Computed values

Within r2SCAN, InAl3N4 [No. 156] (+0.8% biaxial strain in the (0001) plane) is found to have a strain normal to the (0001) plane of -0.443 %. Within r2SCAN with spin–orbit coupling, Sr3Al2P4 [No. 15] is found to have a undoped conductivity over relaxation time (900 K) of 0.00022 ×10¹⁸ per Ω m s.